DFT results

crystal	symmetry	theory	result
copper niobate (CuNb2O6)	#60	r2SCAN+U	unit cell volume (Z = 4) 407.5 Å³; volume per atom 11.32 Å³
Pt2AgSe3	#164	hybrid DFT (HSE06)	unit cell volume 253.3 Å³; number of formula units Z 2
BiAmO2Cl2	#99	DFT (r2SCAN)	volume of the unit cell (6 atoms) 110.9 Å³; volume per atom 18.48 Å³
Hf2ZrAlC4	#47	vdW-DF2	unit cell volume (Z = 1) 102.5 Å³; volume per atom 12.82 Å³
NaI	I41/amd	r2SCAN+D4	unit cell volume (Z = 4) 296.9 Å³; volume per atom 37.12 Å³
1T-hafnium disulfide	-	rVV10	unit-cell volume 68.16 Å³; number of formula units Z 1
TiPdIn	#194	optB88-vdW	unit cell volume 104.9 Å³; number of formula units Z 2
Pb2BiTaO6	#123	SevenNet-0 (machine-learned potential)	unit-cell volume (10 atoms) 156.9 Å³; volume per atom 15.69 Å³
TlAlNP	#160	DFT-LDA	conventional cell volume (hexagonal axes, Z = 3) 201.3 Å³
LiMg6InO8	#123	DFT (r2SCAN)	unit-cell volume (16 atoms) 153.9 Å³
PtPd7Si4	#25	SevenNet-0 (machine-learned potential)	cell volume (12 atoms) 175.7 Å³
InSbS3Se	#1	hybrid DFT (HSE06)	unit cell volume 184.5 Å³; number of atoms in the cell 6; volume per atom 30.75 Å³
kesterite copper zinc germanium sulfide	-	DFT (PBE)	unit-cell volume (Z = 2) 305.9 Å³; volume per atom 19.12 Å³
CrTiSiC3	#156	DFT (PBEsol)	volume of the unit cell (6 atoms) 67.59 Å³
Ac3Os	C2/m	DFT (r2SCAN)	unit cell volume (16 atoms) 666.6 Å³
zirconia (ZrO2)	#29	SevenNet-l3i5 (machine-learned potential)	cell volume V (12 atoms) 141.7 Å³
KCuCl2F	#2	DFT (r2SCAN)	unit-cell volume (10 atoms) 219.9 Å³
ScTeI	#59	r2SCAN+D3	conventional cell volume 202.0 Å³; number of formula units Z 2; volume per atom 33.67 Å³
ErCrTeO6	#163	hybrid DFT (HSE06)	unit-cell volume 216.2 Å³; number of atoms in the cell 18
Hf2Zr4RuSn2	#38	HISS	volume of the conventional unit cell 386.2 Å³; number of formula units Z 2
magnesium metastannate (MgSnO3)	#63	MACE-MPA-0 (machine-learned potential)	cell volume V (Z = 4) 224.4 Å³
ordered CoAl0.75Ga0.25	#229	DFT (r2SCAN)	volume of the unit cell (16 atoms) 181.0 Å³
CrNbSe4	#65	MACE-MPA-0 (machine-learned potential)	unit cell volume (Z = 2) 269.4 Å³
CsTl3Po2	#71	r2SCAN+rVV10	unit cell volume (24 atoms) 981.1 Å³
MoPdPt	Cmmm	HISS	unit cell volume 177.1 Å³; number of formula units Z 4; volume per atom 14.76 Å³
K3NbO4	#217	DFT (PBE)	volume of the unit cell (16 atoms) 314.4 Å³
Ga5AlSb6	Cm	PET-OMat-S+D3(BJ) (machine-learned potential)	cell volume 692.4 Å³; number of atoms in the cell 24
KSrFeO3	Cmce	PBE+U	unit cell volume 811.7 Å³; number of atoms in the cell 48; volume per atom 16.91 Å³
Li3Pt4Al	#187	DFT (r2SCAN)	conventional cell volume 112.7 Å³; number of atoms in the cell 8
FeCoPdCu	#47	DFT (PBEsol)	volume of the unit cell 48.31 Å³; number of atoms in the cell 4
Ag2TlNbO4	#121	SevenNet-l3i5 (machine-learned potential)	unit cell volume (16 atoms) 281.6 Å³
CdRhCo2C	#123	DFT (PBEsol)	unit cell volume 58.53 Å³; number of formula units Z 1